Calculations on Ba8Bi4Zr3O24 (barium bismuth zirconium oxide) (I4/mmm, No. 139) with HSE06 hybrid DFT yield a computed energy gap including spin-orbit interaction of 3.24 eV.

With r²SCAN+rVV10, we obtain for CmSI (R-3m, No. 166) a computed energy gap including spin-orbit interaction of 2.29 eV.

Calculations on a random alloy of Cd0.886Zn0.114Se (P63mc) with HSE06 hybrid DFT yield a computed energy gap including spin-orbit interaction of 1.53 eV and a computed band gap bowing parameter of 0.38 eV.

With HSE06 hybrid DFT, we obtain for Ba2InBiSb (barium indium bismuth antimonide) (P2_1/m, No. 11) a computed energy gap including spin-orbit interaction of 0.00 eV.

Calculations on InPd7Sb2As2 (I4/mmm, No. 139) with r2SCAN meta-GGA yield a computed energy gap including spin-orbit interaction of 0.00 eV.

Calculations on a random alloy of Cu0.25Ag0.75GaSe2 (I-42d) with HSE06 hybrid DFT yield a computed energy gap including spin-orbit interaction of 1.30 eV and a computed band gap bowing parameter of 0.33 eV.

With HSE06 hybrid DFT, we obtain for NiPt3Se8 (R-3m) a computed energy gap including spin-orbit interaction of 0.00 eV.

With r2SCAN meta-GGA, we obtain for Pt6InSb (platinum indium antimonide) (P4/mmm, No. 123) a computed energy gap including spin-orbit interaction of 0.00 eV.